1. FeCo4Pt in #38: r²SCAN (remark: another spin order may be lower) net magnetic moment 10.60 μB/formula unit
2. GdSBr in #129: TASK (remark: another spin order may be lower) net moment 7.00 μB/formula unit
3. NaAl(CO3)(OH)2 in #74: r²SCAN net magnetisation 0.00 μB per formula unit
4. CdAlBiTe in #29: r²SCAN total spin moment 0.00 μB/formula unit
5. RbNiV2O7 in P2/c: PBE+U (remark: another spin order may be lower) net magnetic moment per f.u. 1.00 μ_B
6. NaGdGeO4 in #62: r²SCAN (remark: the magnetic order is undecided) magnetic moment per formula unit 0.00 μB
7. Rb2ReI6 in I4/m: r2SCAN+rVV10 total spin moment 0.00 μB per formula unit
8. Bi2InTaO7 in Imma: r²SCAN magnetic moment 0.00 μB/formula unit
9. CuCrO2 in #141: r2SCAN+U net moment 0.00 μB/formula unit
10. KNa3Li4(O2)4 in #164: r²SCAN net magnetisation 0.00 μB per formula unit
11. SrAu2Al3 in #12: r²SCAN net magnetisation 0.00 μB per formula unit
12. LaPt2Si2 in P4/nmm: r²SCAN total magnetic moment 0.00 μB per formula unit
13. Al4Sb3As in I-42m: r2SCAN+rVV10 net magnetic moment per f.u. 0.00 μ_B
14. KCd2InCl6 in #225: r2SCAN+rVV10 total spin moment 0.00 μB per formula unit
15. NaGeAs in #160: r2SCAN+rVV10 net magnetic moment per f.u. 0.00 μ_B
16. alpha-quartz SiO2: r²SCAN net magnetisation 0.00 μB per formula unit
17. Cu2CdSiSeS3 in Cm: r2SCAN+rVV10 net moment per formula unit 0.00 μB
18. BaMnIrAs2 in #119: r²SCAN (remark: other calculations of this phase find no net moment) magnetic moment 3.09 μB/formula unit
19. KPt2Ga3 in #166: HSE06+D3 total spin moment 0.00 μB per formula unit
20. LaCuSe2 in P21/c: r²SCAN net magnetic moment per f.u. 0.00 μ_B
21. Sr3LaNb3O12 in #146: r²SCAN magnetic moment 0.00 μB/formula unit
22. TiCoIrZn in #216: r²SCAN net magnetisation 0.00 μB per formula unit
23. Cu2BeSnSe4 in I-4: HSE06 net magnetisation 0.00 μB per formula unit
24. AgSi4As3 in #215: r²SCAN net magnetic moment per f.u. 0.00 μ_B
25. KUTaO6 in #67: r²SCAN total spin moment per formula unit 0.00 μB
26. C16H14Br2CuN2O4 in #15: r2SCAN+rVV10 magnetic moment 1.00 μB/formula unit
27. CrNb2S4 in P-3m1: r2SCAN+rVV10 net magnetic moment 0.00 μB per formula unit
28. CoTiO3 in #161: r2SCAN+U magnetic moment per formula unit 0.00 μB
29. YAl3C3 in #194: r2SCAN+D3 total spin moment 0.00 μB per formula unit
30. TlCrBr2F in #123: r2SCAN+U+rVV10 magnetic moment per formula unit 0.00 μB
31. LuBiF6 in #187: HSE06 total magnetic moment 0.00 μB/formula unit
32. LiZn3Sc2S6 in #156: r2SCAN+rVV10 (remark: the magnetic order is undecided) magnetic moment 0.42 μB/formula unit